DFT results

Ca₂Cr₃O₈ [C2/m, monoclinic], neutral vacancy on the calcium sublattice, 26-atom cell by r2SCAN+rVV10 (remark: doubtful: the average over energy may be far from the value at the Fermi level itself, and can even change the other way) -> density of states within about 0.4 eV of the Fermi level 0.278 states/eV per atom
K2PbCr2O8 [R-3m] by r2SCAN (remark: has imaginary modes) -> most imaginary phonon frequency -47 cm-1, highest phonon frequency 994 cm-1, highest longitudinal phonon frequency at gamma 994 cm-1
CdPdAu₆ [I4/mmm, tetragonal] by r2SCAN -> lowest optical phonon at the zone centre (negative if imaginary) 50.69 cm⁻¹
SrGe₄O₉ [P321, trigonal] by r2SCAN -> refractive indices for light polarised (across c) 1.792, refractive indices for light polarised (along c) 1.790
TaS₃ [P2₁/m, monoclinic] by r2SCAN+rVV10 -> elastic constant (C44) 43.4 GPa, elastic constant (C55) 42.5 GPa, elastic constant (C66) 30.4 GPa, elastic constant (C15) 18.7 GPa, elastic constant (C25) 13.0 GPa, elastic constant (C35) 46.7 GPa
Al0.9375Ga0.0625As0.375Sb0.625/Al0.625Ga0.375Sb on In0.9375Al0.0625As(001) by HSE06 + spin-orbit coupling -> hole barrier from the first layer into the second -0.350 eV, computed first layer's gap 1.372 eV, computed second layer's gap 1.238 eV
VMnNiIr [Pmmm, orthorhombic] by r2SCAN -> bulk modulus 197 GPa
Bi4GeTe6S [P-3m1] by r2SCAN+rVV10 -> shear modulus 20.5 GPa, Young's modulus 50.8 GPa, Poisson ratio 0.24, density 7.33 g/cm³, hydrostatic bulk modulus 30.1 GPa, universal anisotropy index 1.5
BaAcO₂Br [I4mm, tetragonal] by BEEF-vdW -> volume 26.6 Å³ per atom
BaPtO₃ [P6₃mc, hexagonal], at 600 K by r2SCAN -> median speed (heat carriers along the best direction) 4.8 km/s, median lifetime (heat carriers along the best direction) 2.1 ps
CaCdRuZn₃ [R3m, rhombohedral] by optPBE-vdW -> density of states within about 0.4 eV of the Fermi level 0.393 states/eV per atom
Mg₂CdO₃ [P3̄m1, trigonal] by HSEsol -> computed band gap 3.76 eV
hexagonal NbB₂(112̄0) contact on monoclinic HgCdO₂(100) by r2SCAN+rVV10 with HSE06 band edges (remark: this method failed a lab check: a barrier's change between two metals on one substrate) -> electron barrier 0.12 eV, hole barrier 1.73 eV
Na₂Tl₂PdO₆ [C2/m, monoclinic] by r2SCAN -> distance to the next valence band 0.00 eV
(101̄0) Ta₂Nb surface [P3̄m1, trigonal], 16.1 Å film by SCAN -> density of states within about 0.2 eV of the Fermi level 1.345 states/eV per atom
D019 TiCo3 [P63/mmc] by r2SCAN -> states at the Fermi level 1.06 per eV per atom